Simulation summary

Task: estimate the r²SCAN+rVV10 result for the lead europium iodide Pb₃EuI₈ (R-3m, rhombohedral).
Answer: distance to the convex hull 3 meV atom⁻¹, cohesive energy 2.95 eV atom⁻¹, theoretical density 5.80 g cm⁻³ and SOC-corrected formation energy -0.939 eV atom⁻¹

Q: What does r²SCAN+U give for Ba2NpMoO6 (I4/m)?
A: The distance to the convex hull is 0.0 meV atom⁻¹, the theoretical density is 7.67 g cm⁻³ and the SOC-corrected formation energy is -3.103 eV atom⁻¹.

Task: estimate the r²SCAN+rVV10 result for C₁₂H₁₆K₂MgN₁₂O₁₆ (C2/m, monoclinic).
Answer: distance to the convex hull 2 meV atom⁻¹, cohesive energy 4.95 eV atom⁻¹ and theoretical density 2.04 g cm⁻³

Q: What does r²SCAN+U give for Li6CoV(CO3)2(PO4)2 (Pm)?
A: The distance to the convex hull is 72 meV atom⁻¹ and the theoretical density is 2.90 g cm⁻³.

Task: estimate the r2SCAN result for rhombohedral Cr₂S₃.
Answer: distance to the convex hull 0.0 meV atom⁻¹, cohesive energy 4.21 eV atom⁻¹ and theoretical density 3.86 g cm⁻³
When it is measured, the density is 3.77 g/cm³ (rhombohedral). When Cr2S3 (phase not stated) is measured, the cohesive energy is 4.05 eV per atom (heats of formation).

Task: estimate the r²SCAN+rVV10 result for Ba₄SbPO (I4mm, tetragonal).
Answer: distance to the convex hull 2 meV atom⁻¹, cohesive energy 4.35 eV atom⁻¹, theoretical density 5.01 g cm⁻³ and SOC-corrected formation energy -1.767 eV atom⁻¹

Task: estimate the r2SCAN result for the copper scandium sulfide Cu₅ScS₄ (Immm, orthorhombic).
Answer: distance to the convex hull 97 meV atom⁻¹, cohesive energy 4.17 eV atom⁻¹ and theoretical density 5.17 g cm⁻³

Q: What does r2SCAN give for the thallium zinc gallium oxide TlZn₃GaO₆ (R3m, rhombohedral)?
A: The distance to the convex hull is 28 meV atom⁻¹, the cohesive energy is 3.93 eV atom⁻¹, the theoretical density is 7.05 g cm⁻³ and the SOC-corrected formation energy is -1.525 eV atom⁻¹.

Task: estimate the r²SCAN+U result for CaNi₂O₅ (Pmmn, orthorhombic).
Answer: distance to the convex hull 124 meV atom⁻¹ and theoretical density 3.84 g cm⁻³

Q: What does r²SCAN+rVV10 give for PaRbOCl₄ (C2/m, monoclinic)?
A: The distance to the convex hull is 0.0 meV atom⁻¹, the cohesive energy is 4.88 eV atom⁻¹, the theoretical density is 4.19 g cm⁻³ and the SOC-corrected formation energy is -2.637 eV atom⁻¹.

Task: estimate the r²SCAN+U+rVV10 result for Ni₂Se₂O₇ (Cm, monoclinic).
Answer: distance to the convex hull 147 meV atom⁻¹ and theoretical density 3.78 g cm⁻³

Task: estimate the r²SCAN+U result for the barium yttrium titanium oxide Ba₃YTi₂O₈ (P-1, triclinic).
Answer: distance to the convex hull 40 meV atom⁻¹ and theoretical density 5.57 g cm⁻³

Q: What does r2SCAN give for the cesium potassium plutonium fluoride Cs₃K₂PuF₉ (P-3m1, trigonal)?
A: The distance to the convex hull is 37 meV atom⁻¹, the cohesive energy is 4.26 eV atom⁻¹, the theoretical density is 4.30 g cm⁻³ and the SOC-corrected formation energy is -3.284 eV atom⁻¹.

Q: What does r2SCAN give for Ba2YTaO6 (C2/m)?
A: The distance to the convex hull is 0.0 meV atom⁻¹, the cohesive energy is 6.80 eV atom⁻¹, the theoretical density is 7.05 g cm⁻³ and the SOC-corrected formation energy is -3.476 eV atom⁻¹.

Q: What does r²SCAN+U give for ZrNiTeO₆ (P-31c, trigonal)?
A: The distance to the convex hull is 141 meV atom⁻¹, the theoretical density is 5.87 g cm⁻³ and the SOC-corrected formation energy is -1.944 eV atom⁻¹.

Task: estimate the r2SCAN result for BaHgF4 (C2/c).
Answer: distance to the convex hull 26 meV atom⁻¹, cohesive energy 3.88 eV atom⁻¹, theoretical density 6.36 g cm⁻³ and SOC-corrected formation energy -2.870 eV atom⁻¹